Computed values

HfZr₄Ru (space group C2/m, No. 12) was studied in r²SCAN, where its bulk elastic modulus equals 115 GPa.

Within r²SCAN, Pd₄Pt₄Te (space group I4/mmm, No. 139) is found to have a bulk elastic modulus of 203 GPa.

Within WC, ZnCdO2 (space group Cm) is found to have a bulk elastic modulus of 135 GPa.

Within r²SCAN, Zn₂Ga₃Al₆ (space group R3̄m, No. 166) is found to have a bulk elastic modulus of 80 GPa.

Within r²SCAN, La₃Co (space group Pnma, No. 62) is found to have a bulk elastic modulus of 31 GPa.

Yb₃Ga₂Si₃O₁₂ (space group Ia3̄d, No. 230) was studied in r²SCAN, where its bulk elastic modulus equals 159 GPa.

Within PET-OMat-S (machine-learned potential), Ti₅Cr₃ (space group P4/mmm, No. 123) is found to have a bulk elastic modulus of 112 GPa.

Within SevenNet-l3i5 (machine-learned potential), LuIn₃ (space group Pm3̄m, No. 221) (in the NpIn₃ lattice) is found to have a bulk elastic modulus of 47 GPa.

Within r²SCAN, La₂PtSi₃ (space group Fmmm, No. 69) is found to have a bulk elastic modulus of 101 GPa.

Ba₂Cd₂As₃ (space group C2/m, No. 12) was studied in r2SCAN+rVV10, where its bulk elastic modulus equals 48 GPa.

Within r²SCAN, Hf2MnAl (space group P4/mmm) is found to have a bulk elastic modulus of 145 GPa.

Sc₃AlO₂ (space group P6₃/mmc, No. 194) was studied in r²SCAN, where its bulk elastic modulus equals 130 GPa.

Within r2SCAN+rVV10, I-copper(I) tetrathiomolybdate (space group I4̄2m, No. 121) is found to have a bulk elastic modulus of 33 GPa.

Within r2SCAN+rVV10, RbICl₆ (space group C2/c, No. 15) is found to have a bulk elastic modulus of 15 GPa.

YGaAl₂N₄ (space group Cm, No. 8) was studied in PBEsol, where its bulk elastic modulus equals 161 GPa.

CaLa₄Ag₅ (space group P4/mmm, No. 123) was studied in r²SCAN, where its bulk elastic modulus equals 50 GPa.

La₃BS₆ (space group Cmc2₁, No. 36) was studied in r²SCAN, where its bulk elastic modulus equals 62 GPa.

Within PBEsol, CsLiTeCl6 (space group P312) is found to have a bulk elastic modulus of 13 GPa.

Within r²SCAN, TiTaGeC (space group P63mc) is found to have a bulk elastic modulus of 192 GPa.

Within r²SCAN, HfNb₂ (space group I4/mmm, No. 139) is found to have a bulk elastic modulus of 140 GPa.

Within r²SCAN, AgInHfS₄ (space group Imma, No. 74) is found to have a bulk elastic modulus of 73 GPa.

K₂PdS₂ (space group Cmc2₁, No. 36) was studied in r²SCAN, where its bulk elastic modulus equals 37 GPa.

SrTi2Ir3 (space group P4/mmm) was studied in SevenNet-l3i5 (machine-learned potential), where its bulk elastic modulus equals 135 GPa.

NiPt (space group R-3m) was studied in r²SCAN, where its bulk elastic modulus equals 222 GPa.

PtTi11O24 (space group Cm) was studied in r²SCAN, where its bulk elastic modulus equals 195 GPa.

NdIr₂B₂ (space group Fddd, No. 70) was studied in r²SCAN, where its bulk elastic modulus equals 204 GPa.

(H₃O)₂(NO₂)(NO₃)₃ (space group P2₁, No. 4) was studied in r2SCAN+rVV10, where its bulk elastic modulus equals 13 GPa.

CaCrSiO5 (space group C2/c) was studied in r2SCAN+U, where its bulk elastic modulus equals 144 GPa.

Within r2SCAN+rVV10, NbNSe (space group Pmmn, No. 59) is found to have a bulk elastic modulus of 53 GPa.

Within r²SCAN, Sn₂Te₃ (space group Pnma, No. 62) is found to have a bulk elastic modulus of 18 GPa.

Within r2SCAN+rVV10, RuInGa₂ (space group P4₂/mnm, No. 136) is found to have a bulk elastic modulus of 113 GPa.

Mg₂Ti₄CN (space group P3̄m1, No. 164) was studied in MACE-MPA-0 (machine-learned potential), where its bulk elastic modulus equals 119 GPa.